Simulation summary

compound & space group & case & theory & result & measured \\
\hline
InGa2AlSb2As2 & Cm & - & r2SCAN meta-GGA & lowest optical phonon at the zone centre (negative if imaginary) 48.42 cm⁻¹ & - \\
Ti3C2P & P63/mmc & - & r2SCAN meta-GGA & formation energy -1.09 eV/atom & - \\
HfP$_{2}$O$_{7}$ (hafnium diphosphate) & P$\bar{1}$ & - & r2SCAN meta-GGA & density 4.14 g/cm³; energy above competing phases 7 meV/atom; cohesive energy 6.18 eV/atom & HfP2O7 (Pa-3): density 4.278 g/cm³ (X-ray) \\
vacancy-ordered double perovskite K2TiCl6 & Fm-3m & - & r2SCAN+rVV10 & distance to the next valence band 0.00 eV & - \\
Ba5AuZn4 & P4/mmm & -1.5% uniaxial strain along [100] & r2SCAN+rVV10+SOC & density of states within about 0.2 eV of the Fermi level 0.835 states/eV per atom & - \\
Ta$_{3}$AlB$_{8}$ & P6/mmm & - & r2SCAN meta-GGA & mean Bader charge (Ta) 1.49 e; mean Bader charge (Al) 2.33 e; mean Bader charge (B) -0.85 e & - \\
Mg$_{2}$ZnAl$_{2}$ & P4/mbm & - & r2SCAN meta-GGA & permittivity at 633 nm (ε1) -29; permittivity at 633 nm (ε2) 37 & - \\
Zn$_{3}$GaCr$_{8}$S$_{16}$ & R3m & 600 K & r2SCAN meta-GGA & frequency below which heat is carried in 100 nm grains (50%) 74 cm-1; frequency below which heat is carried in 100 nm grains (90%) 168 cm-1 & - \\